DFT (PBEsol) predicts that PdAu2Zn2 [R-3m] (at 1.5 GPa) has a min. optical phonon freq. at Γ (imag. as negative) of 98.86 1/cm.

HSE06 hybrid DFT predicts that YTaC2 [R-3m] has a min. optical phonon freq. at Γ (imag. as negative) of 126.7 1/cm.

HISS gives SrSb2HfO6 [R3] (remark: doubtful) a min. optical phonon freq. at Γ (imag. as negative) of 27.48 1/cm.

r2SCAN meta-GGA gives Mo3Ir [Pm-3n] (+2% uniaxial strain along [111], other dimensions held) a min. optical phonon freq. at Γ (imag. as negative) of 78.97 1/cm.

PET-OMAD-S (machine-learned potential) gives WMoRu4Cu2 [Amm2] a min. optical phonon freq. at Γ (imag. as negative) of 81.93 1/cm.

vdW-DF gives α-Ti [P63/mmc] (+2.4% biaxial strain in the (10-10) plane) a min. optical phonon freq. at Γ (imag. as negative) of 125.8 1/cm.

DFT (PBEsol) predicts that Sr2Sc2O5 [C2/m] (on the lattice of Ba2Sc2O5) has a min. optical phonon freq. at Γ (imag. as negative) of 59.91 1/cm, a mean high-frequency relative permittivity of 3.901 and a directionally averaged long-wavelength refractive index of 1.975.

DFT (PBEsol) gives MoN2 [P-6m2] a min. optical phonon freq. at Γ (imag. as negative) of 574.8 1/cm, a directionally averaged lattice thermal conductivity κ_L at 300 K of 165.8 W/m·K, a lattice contribution to the thermal conductivity normal to the c axis at 300 K of 152.3 W/m·K, a c-axis lattice thermal conductivity at 300 K of 192.8 W/m·K and an isotropic average of the lattice thermal conductivity tensor at 300 K in the absence of isotopic disorder of 230.1 W/m·K.

r2SCAN meta-GGA gives K2TaSCl5 [I4mm] (on the lattice of Rb2TaSCl5) a min. optical phonon freq. at Γ (imag. as negative) of -41.45 1/cm, a mean high-frequency relative permittivity of 3.014, a directionally averaged long-wavelength refractive index of 1.736 and a birefringence Δn (n_e − n_o) of 0.070.

EAM (force field) predicts that TaWMo2 [C2/m] has a min. optical phonon freq. at Γ (imag. as negative) of 108.3 1/cm.

HSE03 gives ScAgZn2 [Fm-3m] a min. optical phonon freq. at Γ (imag. as negative) of 123.4 1/cm.

DFT-LDA predicts that Cd2SeTe [I-42d] has a min. optical phonon freq. at Γ (imag. as negative) of 36.28 1/cm.

MACE-MPA-0 (machine-learned potential) predicts that YTi2TaO8 [I-4m2] has a min. optical phonon freq. at Γ (imag. as negative) of 108.8 1/cm.

DFT (PBEsol) gives Gd6As2PSb3 [C2/m] a min. optical phonon freq. at Γ (imag. as negative) of 71.19 1/cm.

PET-OMAD-S (machine-learned potential) predicts that SrLa2Hg3 [P4/mmm] has a min. optical phonon freq. at Γ (imag. as negative) of 39.24 1/cm.

r2SCAN meta-GGA predicts that BaFeO3 [Pm-3m] (-0.75% biaxial strain in the (001) plane) has a min. optical phonon freq. at Γ (imag. as negative) of -76.74 1/cm.

r²SCAN+D3(BJ) gives Cu2ZnI4 [I-42m] a min. optical phonon freq. at Γ (imag. as negative) of 52.34 1/cm, a mean high-frequency relative permittivity of 5.123, a directionally averaged long-wavelength refractive index of 2.264 and a birefringence Δn (n_e − n_o) of 0.012.

r2SCAN meta-GGA predicts that BaSr2NiO4 [C2/c] (at 7.5 GPa) has a min. optical phonon freq. at Γ (imag. as negative) of -194.8 1/cm.

r2SCAN meta-GGA predicts that SrCaAl2Si2O8F2 [C2] (-1.5% biaxial strain in the (010) plane) has a min. optical phonon freq. at Γ (imag. as negative) of 72.78 1/cm, a mean high-frequency relative permittivity of 2.804 and a directionally averaged long-wavelength refractive index of 1.675.

SevenNet-0 (machine-learned potential) gives Cd5MnPt6 [Immm] a min. optical phonon freq. at Γ (imag. as negative) of 43.43 1/cm.

DFT (PBEsol) gives wurtzite MgSe (-4.5% biaxial strain in the (10-10) plane, other dimensions held) a min. optical phonon freq. at Γ (imag. as negative) of 42.12 1/cm.

r²SCAN+D3(BJ) gives BiTlSe3 [R3m] (on the lattice of BiInSe3) a min. optical phonon freq. at Γ (imag. as negative) of 28.77 1/cm.

vdW-DF-C09 gives Hf3S5Te [P31m] a min. optical phonon freq. at Γ (imag. as negative) of 56.95 1/cm.

r2SCAN meta-GGA predicts that TaNbAsBi [Pmm2] has a min. optical phonon freq. at Γ (imag. as negative) of 45.29 1/cm.

DFT (PBEsol) predicts that Fr4SeS5 [Cm] has a min. optical phonon freq. at Γ (imag. as negative) of 22.06 1/cm.

r²SCAN+D3(BJ) predicts that NiO2 [P63mc] (+1.5% biaxial strain in the (0001) plane) has a min. optical phonon freq. at Γ (imag. as negative) of 37.38 1/cm.

rev-vdW-DF2 predicts that BeTe [P4/nmm] has a min. optical phonon freq. at Γ (imag. as negative) of 65.97 1/cm, a directionally averaged lattice thermal conductivity κ_L at 300 K of 15.00 W/m·K, a lattice contribution to the thermal conductivity normal to the c axis at 300 K of 21.75 W/m·K, a c-axis lattice thermal conductivity at 300 K of 1.503 W/m·K and an isotropic average of the lattice thermal conductivity tensor at 300 K in the absence of isotopic disorder of 15.78 W/m·K.

PET-OMat-S (machine-learned potential) predicts that SrPbCu2P2 [P-3m1] (on the lattice of SrPbCu2As2) has a min. optical phonon freq. at Γ (imag. as negative) of 40.06 1/cm.

MACE-MPA-0 (machine-learned potential) gives MgY2HfO6 [R-3] (on the lattice of MgLa2HfO6) a min. optical phonon freq. at Γ (imag. as negative) of 116.2 1/cm.

DFT (PBEsol) predicts that BaPt3Si2 [P6/mmm] has a min. optical phonon freq. at Γ (imag. as negative) of -48.65 1/cm.

r2SCAN meta-GGA gives Ir2CoNi [C2/m] (+1.5% uniaxial strain along [100]) a min. optical phonon freq. at Γ (imag. as negative) of 107.2 1/cm.

MACE-MPA-0 (machine-learned potential) gives PtPdFe3 [I4mm] a min. optical phonon freq. at Γ (imag. as negative) of 82.66 1/cm.